Calculated properties

IrSn on Ge(110) was studied in r2SCAN with HSE06 band edges (remark: this method failed its lab check), where its n-type Schottky barrier height equals 0.72 eV and its p-type Schottky barrier height equals -0.07 eV.